DFT results

Formula & Symmetry & Case & Functional & Result \\
\hline
CaZnGa2Al & I-4m2 & +1.5% biaxial strain in the (001) plane & HSE06 & average volume per atom 20.0 Å3/atom \\
zinc-blende beryllium telluride(110) slab & - & outermost layer BeTe, subsurface BeTe, from the bulk band edges & r2SCAN & conduction band minimum below the vacuum level 3.06 eV \\